Calculated properties

Formula; Symmetry; Functional; Result
Cd5ZnSe4Te2; P3m1; Stillinger-Weber (force field); "conventional cell volume (12 atoms) 343.8 Å³; volume per atom 28.65 Å³"
Rb₄N₅(N₃)Br₂; Amm2; r2SCAN+rVV10; "conventional cell volume 609.6 Å³; number of atoms in the cell 28"
Au4PbGeP4; Amm2; PBE; "conventional cell volume 422.7 Å³; number of atoms in the cell 20"
Cs2GeF2Br2Cl2; Fmmm; PET-MAD-S 1.6 (machine-learned potential); "conventional cell volume (36 atoms) 1079 Å³; volume per atom 29.96 Å³"
ScGaAl2N4; P2/m; r²SCAN; conventional cell volume (8 atoms) 74.83 Å³
CsKSe; P4/nmm; r²SCAN; "conventional cell volume 240.3 Å³; number of atoms in the cell 6"
Pb₃SiGe₄; R3m; optB88-vdW; "conventional cell volume (hexagonal axes) 714.5 Å³; number of atoms in the cell 24; volume per atom 29.77 Å³"
Cs4SrSn3Se9; R3; PBE; "conventional cell volume (hexagonal axes) 1919 Å³; number of atoms in the cell 51"
KMoO₃F; P2₁/m; HSE06; "conventional cell volume (12 atoms) 194.9 Å³; volume per atom 16.24 Å³"
WCo; Pmma; LDA+SOC; conventional cell volume (Z = 2) 49.62 Å³
Ca₂IrSi₂; C2/m; r²SCAN; "conventional cell volume (Z = 4) 409.6 Å³; volume per atom 20.48 Å³"
CrRh; P4/mmm; PET-OMat-S (machine-learned potential); "conventional cell volume 26.02 Å³; number of atoms in the cell 2"